Calculated properties

| formula | symmetry | functional | result |
|---|---|---|---|
| Y2RuCu | Fm-3m | DFT (r2SCAN) | volume of the conventional unit cell 320.8 Å³; number of formula units Z 4 |
| Cs2Na2HfSe4 | C222 | MACE-MPA-0 (machine-learned potential) | volume of the conventional unit cell 691.0 Å³; number of formula units Z 2 |
| α-Mg3Bi2 | P-3m1 | vdW-DF-C09 | volume of the conventional unit cell (5 atoms) 140.9 Å³ |
| KCs2OI | P4/mmm | DFT (r2SCAN) | volume of the conventional unit cell (5 atoms) 186.5 Å³ |
| La2Ba3Ge2Se4 | R3m | r²SCAN+rVV10 | volume of the conventional unit cell (hexagonal axes) 1013 Å³; number of atoms in the cell 33 |
| MnNaF3 | Pnma | DFT-LDA | volume of the conventional unit cell (Z = 4) 234.6 Å³ |
| HfZrCa2O6 | Fm-3m | DFT (PBEsol) | volume of the conventional unit cell 545.4 Å³; number of atoms in the cell 40 |
| GeS2 | Fd-3m | DFT (r2SCAN) | volume of the conventional unit cell 937.7 Å³; number of atoms in the cell 48 |
| InMgAgSe3 | C2221 | DFT (r2SCAN) | volume of the conventional unit cell (24 atoms) 658.3 Å³ |
| Hf4C3N | Pm-3m | DFT-LDA | volume of the conventional unit cell 94.33 Å³; number of formula units Z 1; volume per atom 11.79 Å³ |
| CsCm2Ti2NbO10 | Cm | DFT (r2SCAN) | volume of the conventional unit cell 456.6 Å³; number of atoms in the cell 32 |
| Al2Hg2Ac | P4/nmm | DFT (r2SCAN) | volume of the conventional unit cell (Z = 2) 237.1 Å³ |
| Bi2TeS2 | R3m | HSE06+D3 | volume of the conventional unit cell (hexagonal axes) 411.4 Å³; number of atoms in the cell 15; volume per atom 27.43 Å³ |
| α-SnS | - | rev-vdW-DF2 | volume of the conventional unit cell (8 atoms) 197.2 Å³ |
| Al3InY4 | P4/mmm | DFT (r2SCAN) | volume of the conventional unit cell 193.3 Å³; number of formula units Z 1; volume per atom 24.16 Å³ |
| AlMn3C | Pm-3m | DFT (r2SCAN) | volume of the conventional unit cell (Z = 1) 62.00 Å³; volume per atom 12.40 Å³ |
| GaPtMo6 | Pm-3 | r²SCAN+SOC | volume of the conventional unit cell (8 atoms) 122.3 Å³ |
| ZnHgS2 | P3m1 | DFT (PBE) | volume of the conventional unit cell 93.70 Å³; number of formula units Z 1; volume per atom 23.43 Å³ |
| KVS2 | I-42d | DFT (r2SCAN) | volume of the conventional unit cell 416.2 Å³; number of atoms in the cell 16 |
| monoclinic BiSrO3 | - | DFT (PBEsol) | volume of the conventional unit cell (20 atoms) 308.0 Å³ |
| delta-Al3Ni2 | - | PET-OMat-S (machine-learned potential) | volume of the conventional unit cell (Z = 1) 69.02 Å³ |
| In5P2AsSb2 | R3m | hybrid DFT (HSE06) | volume of the conventional unit cell (hexagonal axes) 895.4 Å³; number of formula units Z 3; volume per atom 29.85 Å³ |
| InZn2LiS4 | I-42m | HSE06+D3 | volume of the conventional unit cell 324.3 Å³; number of atoms in the cell 16 |
| Ba8P4OH2 | I4/mmm | MACE-MPA-0 (machine-learned potential) | volume of the conventional unit cell 907.2 Å³; number of atoms in the cell 30 |